DFT results

Q: What does r2SCAN give for AgAlSeS in I2₁2₁2₁, #24?
A: The C_V at 50 K is 33.2 J/(mol K), the C_V at 100 K is 57.2 J/(mol K), the C_V at 200 K is 81.2 J/(mol K), the C_V at 298 K is 90.0 J/(mol K), the C_V at 600 K is 97.2 J/(mol K) and the C_V at 1000 K is 98.8 J/(mol K).

Q: What does r2SCAN+rVV10 give for stannite Cu₂ZnGeTe₄?
A: The C_V at 50 K is 81.6 J/(mol K), the C_V at 100 K is 145.6 J/(mol K), the C_V at 200 K is 183.2 J/(mol K), the C_V at 298 K is 192.0 J/(mol K), the C_V at 600 K is 197.6 J/(mol K) and the C_V at 1000 K is 199.2 J/(mol K).

Q: What does r2SCAN give for Mg₃PdZn₂ in Cmmm, #65?
A: The energy above hull (E_hull) is 54 meV/atom, the cohesive energy of the solid is 2.35 eV/atom, the Fermi-level density of states is 0.28 per eV per atom, the γ_bare is 3.96 mJ/(mol K²) and the calculated density is 5.15 g cm⁻³.

Task: estimate the PBEsol+DMFT result for VAl₂Fe in Fmmm, #69.
Answer: electronic specific-heat coefficient γ 50.68 mJ/(mol K²)

Task: estimate the r2SCAN result for MnPd₁₀ in C2/m, #12.
Answer: energy above hull (E_hull) 0.0 meV/atom, cohesive energy of the solid 4.17 eV/atom, Fermi-level density of states 0.98 per eV per atom, γ_bare 25.4 mJ/(mol K²) and calculated density 11.32 g cm⁻³

Task: estimate the r2SCAN result for Rh₂Cu₃Zn₃ in Pmmm, #47.
Answer: energy above hull (E_hull) 9 meV/atom, cohesive energy of the solid 3.66 eV/atom, Fermi-level density of states 0.26 per eV per atom, γ_bare 4.96 mJ/(mol K²) and calculated density 9.69 g cm⁻³

Task: estimate the r2SCAN result for Rb₁₀Au₄Se in R-3m, #166.
Answer: energy above hull (E_hull) 45 meV/atom, cohesive energy of the solid 1.97 eV/atom, Fermi-level density of states 0.60 per eV per atom, γ_bare 21.1 mJ/(mol K²), calculated density 4.07 g cm⁻³ and formation energy with SOC -0.365 eV/atom

Task: estimate the PET-OMat, harmonic, on a structure that the potential relaxed and DFT didn't result for RhNb2O7 in P21/c.
Answer: upper-to-lower edge frequency ratio of the lowest phonon band gap (machine-learning potential, 1 if no gap) 1, zero-point energy from a machine-learned potential 68.8 meV/atom and S_vib (298 K, MLIP) 182 J/(mol K)

Task: estimate the r2SCAN result for Zr2PdZn16 in R3m.
Answer: energy above hull (E_hull) 8 meV/atom, cohesive energy of the solid 2.30 eV/atom, Fermi-level density of states 0.29 per eV per atom, γ_bare 12.9 mJ/(mol K²) and calculated density 7.94 g cm⁻³

Q: What does PBEsol+DMFT give for the (101) surface plane of TiBi₂ in I4/mcm, #140 (6.7 Å thick film)?
A: The electronic specific-heat coefficient γ is 8.607 mJ/(mol K²).

Task: estimate the r2SCAN+rVV10 result for HgReF₆ in P-1, #2.
Answer: energy above hull (E_hull) 81 meV/atom, cohesive energy of the solid 3.78 eV/atom, Fermi-level density of states 0.11 per eV per atom, γ_bare 2.00 mJ/(mol K²), calculated density 6.81 g cm⁻³ and formation energy with SOC -2.009 eV/atom

Q: What does r2SCAN give for Ba₃Ca₂Ag₂ in C2/m, #12?
A: The energy above hull (E_hull) is 36 meV/atom, the cohesive energy of the solid is 2.43 eV/atom, the Fermi-level density of states is 0.99 per eV per atom, the γ_bare is 16.38 mJ/(mol K²) and the calculated density is 4.03 g cm⁻³.

Task: estimate the r2SCAN+U result for LiYMo₃O₈ in P3m1, #156.
Answer: C_V at 50 K 34 J/(mol K), C_V at 100 K 90 J/(mol K), C_V at 200 K 187 J/(mol K), C_V at 298 K 243 J/(mol K), C_V at 600 K 299 J/(mol K) and C_V at 1000 K 315 J/(mol K)

Q: What does r2SCAN+U give for BaVO3 in P1?
A: The C_V at 50 K is 18.0 J/(mol K), the C_V at 100 K is 45.0 J/(mol K), the C_V at 200 K is 82.0 J/(mol K), the C_V at 298 K is 100.0 J/(mol K), the C_V at 600 K is 117.5 J/(mol K) and the C_V at 1000 K is 122.0 J/(mol K).

Task: estimate the r2SCAN result for CeHoEr2N4 in P2/m.
Answer: energy above hull (E_hull) 26 meV/atom, Fermi-level density of states 0.42 per eV per atom, γ_bare 7.92 mJ/(mol K²), calculated density 9.88 g cm⁻³ and net moment μ_net not counting the 4f electrons of Ho and Er 0.57 μB per formula unit

Q: What does a learned potential, quasi-harmonic to first order, at constant pressure, without any electrons' part, on a structure that the potential relaxed and DFT didn't give for TiNi₈Ga₃ in P2/m, #10?
A: The C_p at 300 K (MLIP) is 283 J/(mol K).

Q: What does r2SCAN give for La₂PdAu₃Ga₄ in P-4m2, #115?
A: The energy above hull (E_hull) is 1 meV/atom, the cohesive energy of the solid is 4.15 eV/atom, the Fermi-level density of states is 0.49 per eV per atom, the γ_bare is 11.5 mJ/(mol K²), the calculated density is 10.15 g cm⁻³ and the formation energy with SOC is -0.813 eV/atom.

Q: What does r2SCAN give for Sr₆Au₂O in P2₁/c, #14?
A: The energy above hull (E_hull) is 50 meV/atom, the cohesive energy of the solid is 3.28 eV/atom, the Fermi-level density of states is 0.64 per eV per atom, the γ_bare is 13.50 mJ/(mol K²), the calculated density is 5.20 g cm⁻³ and the formation energy with SOC is -1.017 eV/atom.

Q: What does r2SCAN give for Ba6IrIn2 in P21/c?
A: The energy above hull (E_hull) is 20 meV/atom, the cohesive energy of the solid is 3.04 eV/atom, the Fermi-level density of states is 0.40 per eV per atom, the γ_bare is 8.55 mJ/(mol K²), the calculated density is 4.91 g cm⁻³ and the formation energy with SOC is -0.348 eV/atom.

Task: estimate the r2SCAN result for silicon ditelluride (SiTe2) in I-42d, #122.
Answer: average linear thermal expansion coefficient at 300 K 9.187 ppm/K, mean Gruneisen parameter ⟨γ⟩ (300 K) 0.425, isobaric heat capacity C_p at T = 300 K 69.24 J/(mol K) and entropy at 298.15 K 119.19 J/(mol K)

Q: What does r2SCAN give for YSc2GaC in P4/mmm?
A: The energy above hull (E_hull) is 26 meV/atom, the cohesive energy of the solid is 5.23 eV/atom, the Fermi-level density of states is 0.10 per eV per atom, the γ_bare is 1.15 mJ/(mol K²) and the calculated density is 4.43 g cm⁻³.

Task: estimate the PBEsol+DMFT result for V₆W₅Mo in Immm, #71.
Answer: electronic specific-heat coefficient γ 24.83 mJ/(mol K²)

Q: What does r2SCAN give for Sr₃Ag₂Al₇ in R-3m, #166?
A: The energy above hull (E_hull) is 9 meV/atom, the cohesive energy of the solid is 3.31 eV/atom, the Fermi-level density of states is 0.40 per eV per atom, the γ_bare is 11.4 mJ/(mol K²) and the calculated density is 4.23 g cm⁻³.

Q: What does PET-MAD, by thermodynamic integration give for La₂Ir₂In in C2/c, #15?
A: The melting temperature from a universal interatomic potential is 1225 K, the heat of fusion by a universal potential is 83.0 kJ/mol and the volume change on melting (universal potential) is 5.1 %.

Q: What does PBEsol+DMFT give for TaMoS₄ in Pmma, #51?
A: The electronic specific-heat coefficient γ is 5.868 mJ/(mol K²).

Task: estimate the PBEsol+DMFT result for LaNiGeN in P4/nmm, #129.
Answer: electronic specific-heat coefficient γ 5.092 mJ/(mol K²)

Q: What does PBEsol+DMFT give for IrCo₂Ni₈ in C2/m, #12 (-3% strain applied along the [010] axis)?
A: The electronic specific-heat coefficient γ is 157.4 mJ/(mol K²).

Q: What does r2SCAN+rVV10 give for LaCoSi in P4/nmm?
A: The C_V at 50 K is 17.1 J/(mol K), the C_V at 100 K is 39.9 J/(mol K), the C_V at 200 K is 60.9 J/(mol K), the C_V at 298 K is 67.8 J/(mol K), the C_V at 600 K is 72.9 J/(mol K) and the C_V at 1000 K is 74.1 J/(mol K).

Task: estimate the r2SCAN+rVV10 result for Sr₃ZnBi in C2/m, #12.
Answer: energy above hull (E_hull) 95 meV/atom, cohesive energy of the solid 2.58 eV/atom, Fermi-level density of states 0.30 per eV per atom, γ_bare 3.50 mJ/(mol K²), calculated density 4.74 g cm⁻³ and formation energy with SOC -0.555 eV/atom

Task: estimate the r2SCAN result for Zr5Co4Pt in P4/mmm.
Answer: energy above hull (E_hull) 45 meV/atom, cohesive energy of the solid 5.75 eV/atom, Fermi-level density of states 0.75 per eV per atom, γ_bare 17.8 mJ/(mol K²), calculated density 8.66 g cm⁻³ and formation energy with SOC -0.448 eV/atom

Task: estimate the r2SCAN result for Sc₂MgAg₆ in C2/m, #12.
Answer: energy above hull (E_hull) 52 meV/atom, cohesive energy of the solid 3.19 eV/atom, Fermi-level density of states 0.49 per eV per atom, γ_bare 10.44 mJ/(mol K²) and calculated density 7.62 g cm⁻³

Q: What does r2SCAN give for La₁₅MgIn₄ in P4/mmm, #123?
A: The energy above hull (E_hull) is 14 meV/atom, the cohesive energy of the solid is 3.83 eV/atom, the Fermi-level density of states is 1.22 per eV per atom, the γ_bare is 57.4 mJ/(mol K²) and the calculated density is 6.48 g cm⁻³.